Compound  Space group  Method  Result
tetragonal Ag2 Hg1 S4 Si1  I-42m, #121  r2SCAN  electron density of states mass 0.20 m_e; effective density of conduction states at 300 K 2.3e+18 per cm³; distance to the next conduction band 2.22 eV; hole mass 1.1 m_e; hole density of states mass 3.0 m_e; effective density of valence states at 300 K 1.3e+20 per cm³
Cs2PbV3F12  C2/m  r2SCAN+U  electron density of states mass 6.2 m_e; effective density of conduction states at 300 K 3.8e+20 per cm³; distance to the next conduction band of its spin 0.00 eV; distance to the conduction bottom of the other spin 1.79 eV; hole mass 7.4 m_e; hole density of states mass 5.1 m_e
CsK2SrCl5  Immm  r2SCAN+rVV10  electron density of states mass 0.47 m_e; effective density of conduction states at 300 K 8.1e+18 per cm³; distance to the next conduction band 1.18 eV; hole mass 2.7 m_e; hole density of states mass 10 m_e; effective density of valence states at 300 K 7.9e+20 per cm³
monoclinic Cs2 O5 V2  C2/m, #12  r2SCAN+U  electron density of states mass 9.5 m_e; effective density of conduction states at 300 K 7.3e+20 per cm³; distance to the next conduction band of its spin 0.01 eV; hole mass 8.6 m_e; hole density of states mass 8.1 m_e; effective density of valence states at 300 K 5.8e+20 per cm³